DFT (r2SCAN) run on BrIK4O (I4mm, #107) (remark: without LO-TO splitting) finished: highest zone-center phonon = 288 cm-1